Calculated properties

Calculations on CoNi5 (P-6m2) with PET-OMat-S (machine-learned potential) yield a unit cell volume of 64.84 Å³ and a number of formula units Z of 1.
Calculations on tetragonal TiH2 with GGA-PBEsol yield a cell volume V (6 atoms) of 41.75 Å³ and a volume per atom of 6.958 Å³.
With AM05, we obtain for rock-salt CdS (Fm-3m) a cell volume V (8 atoms) of 158.8 Å³.
With r2SCAN+rVV10, we obtain for Te2Se (P3_1) a cell volume V of 287.6 Å³, a number of atoms in the cell of 9 and a volume per atom of 31.96 Å³.
Calculations on SmLiS2 (I4_1/amd) with r²SCAN yield a unit cell volume of 349.3 Å³ and a number of atoms in the cell of 16.
Calculations on RuHfSi (P-62m) with GGA-PBE yield a unit cell volume (Z = 3) of 141.8 Å³.
Calculations on Cd2Zn4S2TeSe3 (Cm) with HSE yield a cell volume of 595.9 Å³ and a number of atoms in the cell of 24.
Calculations on Nb5W3 (P4/mmm) with rMS-RPBEl yield a volume of the unit cell (8 atoms) of 135.6 Å³ and a volume per atom of 16.95 Å³.
With PET-OMat-S (machine-learned potential), we obtain for Co8MoNbTa2 (P3m1) a cell volume (Z = 1) of 149.9 Å³.
With GGA-PBEsol, we obtain for Cr3WTi2 (P4/mmm) a conventional cell volume of 80.55 Å³, a number of formula units Z of 1 and a volume per atom of 13.42 Å³.
With r²SCAN, we obtain for ZnGdCsTe3 (Cmcm) a unit cell volume of 901.2 Å³ and a number of formula units Z of 4.
With PET-OMat-S (machine-learned potential), we obtain for SiNi3Ge2 (P3m1) a volume of the conventional unit cell (Z = 2) of 163.4 Å³.
With SG4, we obtain for Sn2V6O (Fm-3m) a unit cell volume (Z = 4) of 491.1 Å³.
Calculations on HfLaBa2O6 (C2/m) with r²SCAN yield a volume of the unit cell (20 atoms) of 333.8 Å³.
Calculations on MgAs2O6 (C2/m) with r²SCAN yield a unit cell volume of 221.7 Å³, a number of formula units Z of 2 and a volume per atom of 12.32 Å³.
Calculations on TiHfGe2Si2 (C2) with PET-OMAD-S (machine-learned potential) yield a volume of the conventional unit cell of 187.9 Å³ and a number of formula units Z of 2.